{"formula": "antifluorite Na2Se", "case": "vanadium atom occupying a Na lattice site", "xc": "r²SCAN+rVV10 with HSE06 band edges", "(2+/1+) level relative to the valence band maximum [eV]": 1.12, "(2+/1+) level's depth below the conduction band minimum [eV]": 1.92, "(1+/0) level relative to the valence band maximum [eV]": 2.80, "(1+/0) level's depth below the conduction band minimum [eV]": 0.24}
{"formula": "BiZn2VO6", "sg": "P-1, #2", "case": "Vac(O), 2i site at (0.44, 0.62, 0.19)", "xc": "DD-RSH-CAM", "(2+/1+) level relative to the valence band maximum [eV]": 2.56, "(2+/1+) level's depth below the conduction band minimum [eV]": 2.62}
{"formula": "ordered CdTe0.25Se0.75", "sg": "P-43m, #215", "case": "Ho(Cd)", "xc": "r²SCAN+rVV10 with HSE06 band edges", "remark": "further charges may be stable; 4f levels left out", "(1+/0) level relative to the valence band maximum [eV]": 1.39, "(1+/0) level's depth below the conduction band minimum [eV]": 0.01}
{"formula": "TlCuThSe3", "sg": "Cmcm, #63", "case": "V(Tl)", "xc": "DD-RSH-CAM", "(0/1−) level relative to the valence band maximum [eV]": 0.03, "(0/1−) level's depth below the conduction band minimum [eV]": 2.31}
{"formula": "melt-quenched amorphous O-Ga (40 at.% Ga, balance O)", "case": "F(O), ⟨…⟩ over sites", "xc": "DFT-r2SCAN", "remark": "the same calculation in HSE06 failed its lab check; a learned potential made the glass; only 2 of 6 sites gave a value", "(1+/0) level relative to the valence band maximum [eV]": 3.36, "(0/1−) level relative to the valence band maximum [eV]": 2.38}
{"formula": "CaZr2F10", "sg": "C2/c, #15", "case": "V(F)", "xc": "DD-RSH-CAM", "(1+/0) level relative to the valence band maximum [eV]": 9.78, "(1+/0) level's depth below the conduction band minimum [eV]": 2.51, "(0/1−) level relative to the valence band maximum [eV]": 10.88, "(0/1−) level's depth below the conduction band minimum [eV]": 1.41}
{"formula": "AcCl3", "sg": "P63/m, #176", "case": "Hf(Ac)", "xc": "r²SCAN+rVV10 with HSE06 band edges", "remark": "further charges may be stable", "(1+/0) level relative to the valence band maximum [eV]": 3.98, "(1+/0) level's depth below the conduction band minimum [eV]": 2.40, "(0/1−) level relative to the valence band maximum [eV]": 5.48, "(0/1−) level's depth below the conduction band minimum [eV]": 0.89, "(1−/2−) level relative to the valence band maximum [eV]": 6.06, "(1−/2−) level's depth below the conduction band minimum [eV]": 0.31}
{"formula": "Ge-I", "case": "Zn(Ge)", "experiment": "Ge (Fd-3m): defect level above the valence band = 0.03 eV (for Zn, double acceptor, first ionization), defect level above the valence band = 0.09 eV (for Zn, acceptor, second level)", "xc": "r²SCAN with HSE06 band edges", "remark": "further charges may be stable", "(1−/2−) level relative to the valence band maximum [eV]": 0.26, "(1−/2−) level's depth below the conduction band minimum [eV]": 0.50}
{"formula": "SrP2", "sg": "P21/c, #14", "case": "C(P), 4e Wyckoff site, (x, y, z) = (0.16, 0.69, 0.33)", "xc": "r²SCAN with HSE06 band edges", "(1+/0) level relative to the valence band maximum [eV]": 0.18, "(1+/0) level's depth below the conduction band minimum [eV]": 1.26, "(0/1−) level relative to the valence band maximum [eV]": 0.87, "(0/1−) level's depth below the conduction band minimum [eV]": 0.58}
{"formula": "Bi3In5S12", "sg": "C2/m, #12", "case": "S(In), on the 2a site, fractional coordinates 0, 0, 0", "xc": "DFT-HSE06", "(1+/1−) level relative to the valence band maximum [eV]": 0.79, "(1+/1−) level's depth below the conduction band minimum [eV]": 1.31}
{"formula": "Sr2V2O7", "sg": "C2/m, #12", "case": "Vac(O), 2c site (0, 0, 0.5)", "xc": "DD-RSH-CAM", "remark": "further charges may be stable", "(2+/1+) level relative to the valence band maximum [eV]": 3.94, "(1+/0) level relative to the valence band maximum [eV]": 6.72}
{"formula": "ordered Mg0.5Zn0.5Se", "sg": "Pmc21, #26", "case": "Tm(Zn)", "xc": "r²SCAN+rVV10 with HSE06 band edges", "remark": "4f levels left out", "(1+/0) level relative to the valence band maximum [eV]": 2.96, "(1+/0) level's depth below the conduction band minimum [eV]": 0.04}
{"formula": "SrMg2N2", "sg": "P-3m1, #164", "case": "Al(Mg)", "xc": "DFT-HSE06", "(1+/0) level relative to the valence band maximum [eV]": 2.90, "(1+/0) level's depth below the conduction band minimum [eV]": 0.01}
{"formula": "BaSr2O3", "sg": "P-3m1, #164", "case": "Li(Sr)", "xc": "r²SCAN with HSE06 band edges", "remark": "further charges may be stable", "(0/1−) level relative to the valence band maximum [eV]": 1.00, "(0/1−) level's depth below the conduction band minimum [eV]": 3.16}
{"formula": "α-quartz SiO2", "sg": "P3221", "case": "interstitial F next to interstitial F", "xc": "DFT-r2SCAN", "remark": "the host may rearrange around F_i–F_i(0)", "(0/2−) level relative to the valence band maximum [eV]": 2.42}
{"formula": "In2AlSb3", "sg": "I-4m2", "case": "Si on Al's site", "xc": "r²SCAN+rVV10 with HSE06 band edges", "(1+/0) level relative to the valence band maximum [eV]": 0.92, "(1+/0) level's depth below the conduction band minimum [eV]": 0.01}
{"formula": "ordered Cd0.5Zn0.5S", "sg": "Pna21, #33", "case": "Li(Cd)", "xc": "r²SCAN with HSE06 band edges", "(1+/0) level relative to the valence band maximum [eV]": 0.23, "(1+/0) level's depth below the conduction band minimum [eV]": 2.45, "(0/1−) level relative to the valence band maximum [eV]": 0.29, "(0/1−) level's depth below the conduction band minimum [eV]": 2.40}
{"formula": "As2SO6", "sg": "P21212, #18", "case": "As(i)", "xc": "DFT-HSE06", "remark": "further charges may be stable", "(0/1−) level relative to the valence band maximum [eV]": 3.26, "(0/1−) level's depth below the conduction band minimum [eV]": 2.53, "(1−/2−) level relative to the valence band maximum [eV]": 3.88, "(1−/2−) level's depth below the conduction band minimum [eV]": 1.91, "(2−/3−) level relative to the valence band maximum [eV]": 5.00, "(2−/3−) level's depth below the conduction band minimum [eV]": 0.79}
{"formula": "monoclinic Bi2O3", "case": "N(O), 4e Wyckoff site, (x, y, z) = (0.28, 0.2, 0.21)", "xc": "DFT-HSE06", "(3+/2+) level relative to the valence band maximum [eV]": 1.01, "(3+/2+) level's depth below the conduction band minimum [eV]": 2.36}
{"formula": "3C-GaP", "case": "nearest-neighbor Si(Ga)–Te(P) pair", "xc": "DFT-HSE06", "(2+/0) level relative to the valence band maximum [eV]": 1.48, "(2+/0) level's depth below the conduction band minimum [eV]": 0.76}
{"formula": "CuSi2P3", "sg": "Cc, #9", "case": "vanadium atom occupying a Cu lattice site", "xc": "r²SCAN with HSE06 band edges", "(2+/1+) level relative to the valence band maximum [eV]": 0.08, "(2+/1+) level's depth below the conduction band minimum [eV]": 0.90, "(1+/0) level relative to the valence band maximum [eV]": 0.77, "(1+/0) level's depth below the conduction band minimum [eV]": 0.21}
{"formula": "wurtzite GaN", "sg": "P63mc, #186", "case": "Sr(Ga)", "xc": "r²SCAN with HSE06 band edges", "remark": "further charges may be stable", "(0/1−) level relative to the valence band maximum [eV]": 0.92, "(0/1−) level's depth below the conduction band minimum [eV]": 2.28}
{"formula": "melt-quenched amorphous O-Ta (28.6 at.% Ta, balance O)", "case": "Br(i), ⟨…⟩ over sites", "xc": "DFT-HSE06", "remark": "this method failed its lab check; a learned potential made the glass", "(1+/0) level relative to the valence band maximum [eV]": 2.80, "(1+/0) level's depth below the conduction band minimum [eV]": 2.08, "(0/1−) level relative to the valence band maximum [eV]": 1.98, "(0/1−) level's depth below the conduction band minimum [eV]": 2.90, "(1+/1−) level relative to the valence band maximum [eV]": 2.39, "(1+/1−) level's depth below the conduction band minimum [eV]": 2.49}
{"formula": "SrIn2Se4", "sg": "Fddd", "case": "In on Sr's site, site 16f at 0.12 0.37 0.12", "xc": "DFT-HSE06", "remark": "further charges may be stable", "(1+/0) level relative to the valence band maximum [eV]": 0.92, "(1+/0) level's depth below the conduction band minimum [eV]": 1.64, "(0/1−) level relative to the valence band maximum [eV]": 1.25, "(0/1−) level's depth below the conduction band minimum [eV]": 1.31}
{"formula": "Sr2GeO4", "sg": "Pna21, #33", "case": "O(i)", "xc": "DD-RSH-CAM", "remark": "further charges may be stable", "(2+/0) level relative to the valence band maximum [eV]": 2.08, "(2+/0) level's depth below the conduction band minimum [eV]": 5.30, "(0/2−) level relative to the valence band maximum [eV]": 3.99, "(0/2−) level's depth below the conduction band minimum [eV]": 3.39}
{"formula": "InAl2P3", "sg": "Cc, #9", "case": "V(P), on the 4a site, fractional coordinates 0.14, 0.09, 0.39", "xc": "DD-RSH-CAM", "(3+/1+) level relative to the valence band maximum [eV]": 0.30, "(3+/1+) level's depth below the conduction band minimum [eV]": 2.17, "(1+/0) level relative to the valence band maximum [eV]": 1.55, "(1+/0) level's depth below the conduction band minimum [eV]": 0.92, "(0/1−) level relative to the valence band maximum [eV]": 1.58, "(0/1−) level's depth below the conduction band minimum [eV]": 0.89}
{"formula": "BaCuSeF", "sg": "P4/nmm, #129", "case": "Pm(Cu)", "xc": "r²SCAN with HSE06 band edges", "remark": "4f levels left out", "(2+/1+) level relative to the valence band maximum [eV]": 1.53, "(2+/1+) level's depth below the conduction band minimum [eV]": 1.02, "(1+/0) level relative to the valence band maximum [eV]": 1.64, "(1+/0) level's depth below the conduction band minimum [eV]": 0.91, "(0/1−) level relative to the valence band maximum [eV]": 2.11, "(0/1−) level's depth below the conduction band minimum [eV]": 0.44}
{"formula": "YSeF", "sg": "P21/m", "case": "Mg on Y's site, site 2e at 0.54 0.25 0.37", "xc": "r²SCAN with HSE06 band edges", "remark": "further charges may be stable", "(0/1−) level relative to the valence band maximum [eV]": 0.39, "(0/1−) level's depth below the conduction band minimum [eV]": 2.67}
{"formula": "sinoite (Si2ON2)", "case": "Rh(Si)", "xc": "DD-RSH-CAM", "(1−/2−) level relative to the valence band maximum [eV]": 5.18, "(1−/2−) level's depth below the conduction band minimum [eV]": 2.95, "(2−/3−) level relative to the valence band maximum [eV]": 6.56, "(2−/3−) level's depth below the conduction band minimum [eV]": 1.57}
{"formula": "stannite-type Cu2CdSnTe4", "case": "N(Te)", "xc": "DFT-HSE06", "(0/1−) level relative to the valence band maximum [eV]": 0.04, "(0/1−) level's depth below the conduction band minimum [eV]": 0.67}
{"formula": "β-Y(BH4)3", "case": "H(i)", "xc": "DD-RSH-CAM", "(1+/1−) level relative to the valence band maximum [eV]": 6.07, "(1+/1−) level's depth below the conduction band minimum [eV]": 2.09}
{"formula": "Sr3ZnPtO6", "sg": "R-3c, #167", "case": "Li(Sr)", "xc": "r²SCAN with HSE06 band edges", "remark": "further charges may be stable", "(0/1−) level relative to the valence band maximum [eV]": 0.78, "(0/1−) level's depth below the conduction band minimum [eV]": 3.61}